DFT results

* PbLaSbO<sub>6</sub> (space group P312), at 5 GPa: PBEsol lowest ω<sub>opt</sub>(Γ) (< 0 if imaginary) 76.43 cm⁻¹, average electronic part of the relative permittivity 4.445, mean long-wavelength refractive index 2.108, birefringence Δn (n<sub>e</sub> − n<sub>o</sub>) -0.149
* RhYLiSb (space group F-43m): PBEsol lowest ω<sub>opt</sub>(Γ) (< 0 if imaginary) 136.3 cm⁻¹, birefringence Δn (n<sub>e</sub> − n<sub>o</sub>) 0.000
* Na<sub>2</sub>Rb<sub>2</sub>SeTe (space group P4mm): PBEsol lowest ω<sub>opt</sub>(Γ) (< 0 if imaginary) 53.41 cm⁻¹, average electronic part of the relative permittivity 4.202, mean long-wavelength refractive index 2.050
* Nb<sub>2</sub>CaSrB<sub>8</sub> (space group Immm): r²SCAN lowest ω<sub>opt</sub>(Γ) (< 0 if imaginary) 155.2 cm⁻¹
* Pt<sub>3</sub>Ru<sub>5</sub> (space group Amm2): MACE-MPA-0 (machine-learned potential) lowest ω<sub>opt</sub>(Γ) (< 0 if imaginary) 70.23 cm⁻¹
* Li2TlAlSe4 (space group I-4): PET-OMAD-S (machine-learned potential) lowest ω<sub>opt</sub>(Γ) (< 0 if imaginary) 54.38 cm⁻¹
* A15 elemental iron, -1.2% biaxial strain in the (001) plane: PBEsol lowest ω<sub>opt</sub>(Γ) (< 0 if imaginary) 162.7 cm⁻¹
* AlCa<sub>2</sub>NaS<sub>4</sub> (space group I-42m): PBEsol lowest ω<sub>opt</sub>(Γ) (< 0 if imaginary) 82.99 cm⁻¹, average electronic part of the relative permittivity 4.213, mean long-wavelength refractive index 2.053, birefringence Δn (n<sub>e</sub> − n<sub>o</sub>) -0.039
* Ga<sub>2</sub>In<sub>2</sub>Sb<sub>3</sub>As (space group P3m1), +3% biaxial strain in the (0001) plane, other dimensions held: PBEsol lowest ω<sub>opt</sub>(Γ) (< 0 if imaginary) 30.50 cm⁻¹
* Zn<sub>4</sub>Au (space group Immm), on the lattice of AuAg4: PBEsol lowest ω<sub>opt</sub>(Γ) (< 0 if imaginary) 21.24 cm⁻¹
* Li2InAlSeS3 (space group P1): r²SCAN lowest ω<sub>opt</sub>(Γ) (< 0 if imaginary) 89.82 cm⁻¹, average electronic part of the relative permittivity 4.500, mean long-wavelength refractive index 2.121
* diruthenium trioxide (space group Immm): HSE06 lowest ω<sub>opt</sub>(Γ) (< 0 if imaginary) -292.1 cm⁻¹
* ZnNiCoZr (space group F-43m): HSE06 lowest ω<sub>opt</sub>(Γ) (< 0 if imaginary) 167.2 cm⁻¹
* Zn<sub>2</sub>La<sub>3</sub>Ba (space group P4mm): HSE06 lowest ω<sub>opt</sub>(Γ) (< 0 if imaginary) 35.60 cm⁻¹
* ZnAu<sub>2</sub>Sr<sub>2</sub>Si<sub>5</sub> (space group Amm2), +1% uniaxial strain along [100], other dimensions held: r²SCAN lowest ω<sub>opt</sub>(Γ) (< 0 if imaginary) 70.01 cm⁻¹
* Mg<sub>3</sub>PBr<sub>3</sub> (space group Pm): vdW-DF2 lowest ω<sub>opt</sub>(Γ) (< 0 if imaginary) 38.48 cm⁻¹
* bismuth oxytelluride (space group I4/mmm), -0.8% biaxial strain in the (110) plane: r²SCAN lowest ω<sub>opt</sub>(Γ) (< 0 if imaginary) 23.78 cm⁻¹
* Rh<sub>2</sub>OsTa (space group P4/mmm): r²SCAN (remark: doubtful: differences from other cells or methods may come from unequal k-meshes, smearings or other settings) lowest ω<sub>opt</sub>(Γ) (< 0 if imaginary) 127.1 cm⁻¹
* AlAuS<sub>2</sub> (space group P3m1): PET-OMat-S+D3(BJ) (machine-learned potential) lowest ω<sub>opt</sub>(Γ) (< 0 if imaginary) -83.76 cm⁻¹
* Al<sub>6</sub>AgCo (space group R3m): SevenNet-0 (machine-learned potential) lowest ω<sub>opt</sub>(Γ) (< 0 if imaginary) 39.56 cm⁻¹
* rock-salt scandium monoselenide (space group Fm-3m), -0.75% biaxial strain in the (110) plane: PBEsol lowest ω<sub>opt</sub>(Γ) (< 0 if imaginary) 246.6 cm⁻¹
* KTaP2 (space group I-42d): vdW-DF2 lowest ω<sub>opt</sub>(Γ) (< 0 if imaginary) 47.63 cm⁻¹
* Hg<sub>2</sub>Cu<sub>4</sub>SiGeS<sub>8</sub> (space group Pm): r²SCAN lowest ω<sub>opt</sub>(Γ) (< 0 if imaginary) 32.72 cm⁻¹
* Zn<sub>4</sub>SSe<sub>3</sub> (space group P3m1): r²SCAN lowest ω<sub>opt</sub>(Γ) (< 0 if imaginary) 44.88 cm⁻¹
* Mg<sub>7</sub>CaO<sub>8</sub> (space group P3m1): r²SCAN lowest ω<sub>opt</sub>(Γ) (< 0 if imaginary) 130.1 cm⁻¹, average electronic part of the relative permittivity 2.892, mean long-wavelength refractive index 1.701, birefringence Δn (n<sub>e</sub> − n<sub>o</sub>) 0.016
* Hf3NbCN3 (space group P3m1): PET-OMat-S (machine-learned potential) lowest ω<sub>opt</sub>(Γ) (< 0 if imaginary) 79.73 cm⁻¹
* iridium(IV) oxide (space group P4<sub>2</sub>/mnm), +2.25% shear strain between [100] and [001]: MACE-MPA-0 (machine-learned potential) lowest ω<sub>opt</sub>(Γ) (< 0 if imaginary) 131.8 cm⁻¹
* Ta4AlW5 (space group P4/mmm), +1% biaxial strain in the (001) plane: HSE06 lowest ω<sub>opt</sub>(Γ) (< 0 if imaginary) 43.30 cm⁻¹
* AlSiS<sub>3</sub> (space group P-31m), on the lattice of InSiS3: rVV10 lowest ω<sub>opt</sub>(Γ) (< 0 if imaginary) 116.0 cm⁻¹
* SrPdO3 (space group C2/m): r²SCAN lowest ω<sub>opt</sub>(Γ) (< 0 if imaginary) 73.92 cm⁻¹, average electronic part of the relative permittivity 5.471, mean long-wavelength refractive index 2.339
* Li<sub>4</sub>KNBr<sub>2</sub> (space group R-3m): PBEsol lowest ω<sub>opt</sub>(Γ) (< 0 if imaginary) 68.03 cm⁻¹
* PdTl2F6 (space group Fm-3m): r²SCAN lowest ω<sub>opt</sub>(Γ) (< 0 if imaginary) 44.16 cm⁻¹, average electronic part of the relative permittivity 2.981, mean long-wavelength refractive index 1.727, birefringence Δn (n<sub>e</sub> − n<sub>o</sub>) 0.000